Simulation summary

At the WC level, Rb2TaBr6 in Fm-3m, no. 225 shows a unit cell volume of 1127 Å³ and a number of formula units Z of 4.

According to DFT-PBEsol, HfPd2In in P4/mmm, no. 123 has a unit cell volume of 70.95 Å³, a number of atoms in the cell of 4 and a volume per atom of 17.74 Å³.

At the r2SCAN+rVV10 level, C22H28Br2N4O2PdS2 in P-1 shows a unit cell volume (61 atoms) of 617.3 Å³ and a volume per atom of 10.12 Å³.

According to DFT-PBE, RhCuAl2 in P4mm, no. 99 has a unit cell volume (4 atoms) of 56.07 Å³ and a volume per atom of 14.02 Å³.

At the DFT (LDA) level, CsCl-type CsI shows a cell volume of 85.28 Å³ and a number of formula units Z of 1.

At the r2SCAN+SOC level, AuZn5 in P-62m, no. 189 shows a conventional cell volume (6 atoms) of 86.76 Å³.

At the DFT-PBE level, Fe5Sn3 in Cmcm shows a volume of the conventional unit cell of 496.0 Å³, a number of formula units Z of 4 and a volume per atom of 15.50 Å³.

According to r2SCAN+rVV10, SrFeGe in P4/nmm, no. 129 has a unit cell volume of 134.2 Å³ and a number of formula units Z of 2.